Calculated properties

formula	symmetry	theory	remark	result
trigonal ordered In0.25Al0.75As0.25Sb0.75	P3m1	PET-OMat-S (machine-learned potential)	-	volume of the unit cell 240.5 Å³; number of atoms in the cell 8; volume per atom 30.06 Å³
Mn2FeGa3	Cmce	DFT-r2SCAN	-	volume of the unit cell 656.6 Å³; number of formula units Z 8
orthorhombic GaSmSb2	C222_1	DFT-r2SCAN	-	volume of the unit cell 420.6 Å³; number of atoms in the cell 16
SbSBr	Pnma	r2SCAN+rVV10	-	volume of the unit cell (Z = 4) 321.5 Å³
orthorhombic Co2FeB	Pna2_1	DFT-r2SCAN	-	volume of the unit cell 151.7 Å³; number of formula units Z 4
tetragonal SnPbSrBa5O2	P4/mmm	PBE+D3	-	volume of the unit cell 322.0 Å³; number of atoms in the cell 10
CeMg4Rh2	P42/mnm	DFT-r2SCAN	-	volume of the unit cell 290.2 Å³; number of atoms in the cell 14; volume per atom 20.73 Å³
trigonal MgCd2S2Te	P3m1	DFT-PBEsol	-	volume of the unit cell 162.2 Å³; number of formula units Z 1
monoclinic Zn3CuY3	C2/m	DFT-r2SCAN	-	volume of the unit cell 599.2 Å³; number of atoms in the cell 28
Rh2In3Te	Fmm2	DFT-r2SCAN	-	volume of the unit cell (Z = 4) 482.2 Å³
orthorhombic ordered Hf0.5Zr0.5	Pmma	DFT-r2SCAN	-	volume of the unit cell (4 atoms) 91.68 Å³
tetragonal ordered CoS0.5Te0.5	P-4m2	SCAN	doubtful: the cell isn't fully relaxed	volume of the unit cell (4 atoms) 68.81 Å³
ZnGeO2	Cmc21	rev-vdW-DF2	-	volume of the unit cell 190.5 Å³; number of atoms in the cell 16
cubic Hf2BiKO6	Fm-3m	r2SCAN+rVV10	-	volume of the unit cell 544.6 Å³; number of formula units Z 4; volume per atom 13.61 Å³
orthorhombic Au8MgK6	Immm	r2SCAN+rVV10	-	volume of the unit cell 803.7 Å³; number of formula units Z 2; volume per atom 26.79 Å³
monoclinic SnNi2Pd4Ge2	Pm	optB88-vdW	-	volume of the unit cell 137.8 Å³; number of atoms in the cell 9; volume per atom 15.31 Å³